Crystal, Space group, Theory, Remark, Result
TaCo3, "P63/mmc, #194", SG4, -, volume of the unit cell (8 atoms) 92.55 Å³
CeBr3, "P63/m, #176", MACE-MPA-0 (machine-learned potential), -, cell volume V 252.6 Å³; number of atoms in the cell 8; volume per atom 31.58 Å³
wurtzite SiC, -, PET-OMat-S (machine-learned potential), -, unit cell volume 42.01 Å³; number of atoms in the cell 4
MnPd2F6, "R3, #146", r²SCAN+U, -, "cell volume V (hexagonal axes, 27 atoms) 400.9 Å³; volume per atom 14.85 Å³"
NiMnSb, "I-4m2, #119", PBE, not the ground state, unit cell volume 104.2 Å³; number of formula units Z 2; volume per atom 17.37 Å³
GdFeO3-type YVO3, -, r²SCANh, -, unit cell volume 223.6 Å³; number of atoms in the cell 20
Ti4VN5, "R-3m, #166", GFN1-xTB (tight binding), -, "cell volume V (hexagonal axes, Z = 3) 259.3 Å³"
fcc Ta, -, LDA, -, volume of the unit cell (4 atoms) 71.01 Å³; volume per atom 17.75 Å³
Ta5ZrC3, "P3m1, #156", MACE-MPA-0 (machine-learned potential), -, unit cell volume (9 atoms) 127.8 Å³; volume per atom 14.20 Å³
Ce(CN2)Br, "P21/m, #11", r2SCAN, -, unit-cell volume 166.4 Å³; number of atoms in the cell 10; volume per atom 16.64 Å³
Co3IrPt4Si4, I-42m, SOGGA11, -, unit cell volume (24 atoms) 323.9 Å³
Pd2Al, "Pnma, #62", EAM (force field), doubtful: it relaxed to a cell whose proportions differ from the given one's by over 8%, volume of the conventional unit cell 184.0 Å³; number of formula units Z 4
NaCl-type YSe, -, r2SCAN, -, unit cell volume (Z = 4) 191.0 Å³
orthorhombic SiSe2, -, PBEsol+D3, doubtful: it relaxed to a cell whose proportions differ from the given one's by over 8%, cell volume (12 atoms) 307.0 Å³
Nb6Mo3O18(SeO3)4(SeO4)2, "C2, #5", HSE06+D3, -, unit cell volume 1488 Å³; number of atoms in the cell 106
Mn3CoRh2As3, "Amm2, #38", r2SCAN, -, unit cell volume (18 atoms) 260.1 Å³; volume per atom 14.45 Å³